First-principles data

Compound & Space group & Theory & Result \\
\hline
As$_{2}$Ba$_{3}$P$_{4}$Sr$_{3}$ & #189 & r2SCAN+rVV10 & average atomic basin volume of barium from Bader analysis 28.4 Å³; average atomic basin volume of strontium from Bader analysis 22.8 Å³; average atomic basin volume of arsenic from Bader analysis 38.6 Å³; average atomic basin volume of phosphorus from Bader analysis 37.6 Å³ \\
C$_{20}$H$_{14}$ClFeNO$_{2}$ & #2 & r2SCAN+rVV10 & average atomic basin volume of nitrogen from Bader analysis 11.9 Å³; average atomic basin volume of hydrogen from Bader analysis 6.2 Å³; average atomic basin volume of iron from Bader analysis 10.4 Å³; average atomic basin volume of carbon from Bader analysis 9.9 Å³; average atomic basin volume of oxygen from Bader analysis 18.2 Å³; average atomic basin volume of chlorine from Bader analysis 32.7 Å³ \\